DFT results

formula & space group & functional & result \\
\hline
tetragonal Au$_2$BiCu$_2$Sn & No. 107 & r2SCAN+rVV10 & cell volume V 226.2 Å³; number of atoms in the cell 12 \\
hexagonal Fe$_2$SSe & No. 187 & DFT (PBEsol) & volume of the unit cell 50.71 Å³; number of atoms in the cell 4 \\
triclinic CuF$_8$Ta & No. 2 & r2SCAN+rVV10 & volume of the conventional unit cell (20 atoms) 262.8 Å³ \\
tetragonal AsCu$_2$ & No. 129 & mBEEF & unit-cell volume 81.57 Å³; number of formula units Z 2 \\